Simulation summary

Q: What does DFT-r2SCAN give for Zr11Os4 (Fm-3m) (remark: the magnetic order is undecided)?
A: The net magnetic moment is 0.01 μB/atom.

Task: estimate the DFT-r2SCAN result for Li4Y3NpSe8 (R-3m, #166).
Answer: net magnetic moment 0.00 μB/atom

Q: What does DFT-PBEsol give for TiV2Ta3Ge3 (Amm2, #38) (+4.5% shear, axes [001] and [100])?
A: The net magnetic moment is 0.24 μB/atom.

Task: estimate the DFT-HSE06 result for HfNb3Co8Al4 (Pm-3m, #221).
Answer: net magnetic moment 0.44 μB/atom

Measurements on NiPt (disordered, Fm-3m) find a saturation moment per atom of 0.25 μB (disordered, vibrating sample magnetometer).
Q: What does DFT-r2SCAN give for NiPt (Cmmm, #65)?
A: The net magnetic moment is 0.59 μB/atom.

Q: What does DFT-r2SCAN give for Cs3NaRe2N6 (Cc, #9)?
A: The net magnetic moment is 0.00 μB/atom.

Task: estimate the DFT-r2SCAN result for Co2Ni3In (Cm, #8) (remark: the magnetic order is undecided).
Answer: net magnetic moment 0.89 μB/atom

Q: What does r2SCAN+U give for HfV3O9 (Cc, #9)?
A: The net magnetic moment is 0.08 μB/atom.